ErHfZnSi2 (space group Pmm2)
functional: r2SCAN meta-GGA
remark: 4f moments left out
magnetic moment: 0.00 μB/formula unit

orthorhombic VBiO₃ (space group No. 62)
functional: r2SCAN+rVV10
remark: another spin order may be lower
net moment: 2.0 μB per formula unit